MS-B86bl predicts that NiB₂ (Pmmn) has a unit cell volume of 47.45 Å³ and a number of formula units Z of 2.

PET-OMat-S (machine-learned potential) predicts that LiSrAl3P4 (P-43m) has a unit cell volume (9 atoms) of 205.2 Å³.

PET-OMat-S (machine-learned potential) gives ordered Al₀.₇₅In₀.₂₅P (Amm2) a unit cell volume (16 atoms) of 354.2 Å³ and a volume per atom of 22.14 Å³.

r²SCAN gives YAuF₆ (P2₁/c) a unit cell volume of 434.6 Å³ and a number of atoms in the cell of 32.

GGA-PBEsol gives ordered Ge₀.₁₂₅Si₀.₈₇₅ (P4̄m2) a unit cell volume of 165.2 Å³ and a number of atoms in the cell of 8.

r²SCAN gives LaV₂Si₂C (P4/mmm) a unit cell volume of 92.71 Å³ and a number of formula units Z of 1.

GGA-PBEsol predicts that CuAu-I-type PtMn (remark: doubtful: the run may have ended in a false, metastable or unconverged electronic or spin state) has a unit cell volume of 27.79 Å³ and a number of formula units Z of 1.

r²SCAN gives MnC4N6 (P42/mnm) a unit cell volume of 364.5 Å³, a number of formula units Z of 2 and a volume per atom of 16.57 Å³.

r²SCAN+D4 predicts that Ge₂Sb₄Te₃ (P3̄m1) has a unit cell volume of 258.5 Å³ and a number of atoms in the cell of 9.

rev-vdW-DF2 predicts that MgSnF₆ (R3̄) has a unit cell volume (hexagonal axes, Z = 3) of 324.5 Å³ and a volume per atom of 13.52 Å³.

RPBE gives antifluorite Li₂Te a unit cell volume of 288.1 Å³ and a number of formula units Z of 4.

r²SCAN+U gives Ra₂Cu₂VF₁₂ (P1̄) a unit cell volume of 239.4 Å³, a number of formula units Z of 1 and a volume per atom of 14.08 Å³.

r²SCAN gives Ti₃Ir (Cmcm) a unit cell volume (Z = 4) of 249.1 Å³.

r²SCAN gives SrGaGe (P63/mmc) a unit cell volume of 148.7 Å³, a number of formula units Z of 2 and a volume per atom of 24.79 Å³.

GGA-PBEsol predicts that CdZn3S4 (P3m1) has a unit cell volume of 164.7 Å³ and a number of atoms in the cell of 8.

rev-vdW-DF2 predicts that GeBiTe₃ (R3̄) has a unit cell volume (hexagonal axes) of 1008 Å³ and a number of atoms in the cell of 30.

BLYP+D3 predicts that HSbS₂ (C2/m) has a unit cell volume (Z = 4) of 367.3 Å³.

PET-OMAD-S (machine-learned potential) gives K₂LaTlI₆ (R3) a unit cell volume (hexagonal axes) of 1415 Å³ and a number of atoms in the cell of 30.

HSE gives Cd₄ZnS₄Te (Imm2) a unit cell volume (20 atoms) of 520.4 Å³.

r²SCAN+rVV10 gives SnGeS₃ (P2₁/m) a unit cell volume (10 atoms) of 240.6 Å³.

SevenNet-0 (machine-learned potential) predicts that ordered Mg₀.₅Zn₀.₅Te (Cm) has a unit cell volume (16 atoms) of 511.1 Å³.

MACE-MPA-0 (machine-learned potential) gives PbB₂O₄ (Cccm) a unit cell volume of 321.1 Å³ and a number of atoms in the cell of 28.

r²SCAN+rVV10 gives CaPdF6 (R-3) a unit cell volume (hexagonal axes) of 326.4 Å³ and a number of atoms in the cell of 24.

r²SCAN+U gives BiFe₂OsO₈ (Cmmm) a unit cell volume (Z = 2) of 275.5 Å³ and a volume per atom of 11.48 Å³.